First-principles data

Task: estimate the HSE06 hybrid DFT result for Cl3I3Sn (space group P-1).
Answer: computed minimum direct energy gap 2.40 eV

Q: What does DFT (PBEsol) give for B20 cobalt monosilicide (-3% [001] uniaxial strain)?
A: The strain-induced change in total energy is 10.59 meV atom⁻¹ and the uniaxial stress σ (positive in tension) is -10.77 GPa.

Task: estimate the DFT (PBEsol) result for aluminum arsenide (AlAs) (-1% isotropic strain within the (111) plane).
Answer: minimum optical phonon frequency ω_min at the Γ point (imaginary modes negative) 357.6 cm-1, κl,avg (300 K) 74.30 W/m·K, κL perpendicular to c at room temperature 73.37 W/m·K, lattice contribution to the c-axis thermal conductivity at room temperature 76.16 W/m·K and isotopically pure lattice thermal conductivity κ_pure at room temperature, averaged over x, y and z 74.30 W/m·K
Experiment gives unstrained AlAs (F-43m) a thermal conductivity of 84 W/(m K) (bulk, approximate value). Experiment gives unstrained AlAs (sphalerite, F-43m) a thermal conductivity of 84 W/(m K) (300 K). Experiment gives unstrained AlAs (zincblende, F-43m) a thermal conductivity of 0.8 W/(cm K).

Task: estimate the HSE06 hybrid DFT result for Br4ClCsSr2 (space group I4/mcm).
Answer: computed minimum direct energy gap 5.96 eV

Q: What does r²SCAN+rVV10 give for N2NdSm (space group R-3m)?
A: The average volume per atom is 16.6 Å³/atom.

Task: estimate the DFT (PBEsol) result for sphalerite-type cadmium selenide.
Answer: B0 52 GPa
Measurements on CdSe (P63mc) find a bulk modulus of 54 GPa (polycrystal, 298 K).

Q: What does r2SCAN meta-GGA give for rhombohedral Cr2Se3 (space group R-3)?
A: The calculated density is 5.53 g cm⁻³, the cohesive energy is 3.75 eV/atom and the Fermi-level density of states is 0.031 per eV per atom.
When Cr2Se3 (M (monoclinic, I2/m), C2/m) is measured, the density is 5.84 g/cm³ (X-ray density). When Cr2Se3 (phase not stated) is measured, the cohesive energy is 3.47 eV per atom (heats of formation).

Task: estimate the r2SCAN meta-GGA result for Zr4Al3 (space group P6/mmm) (no spin).
Answer: calculated density 5.36 g cm⁻³, cohesive energy 5.30 eV/atom and Fermi-level density of states 0.466 per eV per atom
When Zr4Al3 (P6/mmm) is measured, the density is 5.3 g/cm³ (given as specific gravity).

Task: estimate the r²SCAN+rVV10 result for AgBaFSe (space group P4/nmm).
Answer: calculated density 6.48 g cm⁻³, decomposition energy (negative if stable) -64 meV atom⁻¹ and cohesive energy 4.55 eV/atom

Q: What does optB86b-vdW give for S2SrTl2 (space group R-3m)?
A: The enthalpy of formation is -1.14 eV/atom.

Q: What does DFT (PBEsol) give for InN2Sc (space group P4/mmm)?
A: The average volume per atom is 11.9 Å³/atom.

Q: What does r²SCAN+rVV10 give for B2O13Si5 (space group P1)?
A: The static k value is 3.9.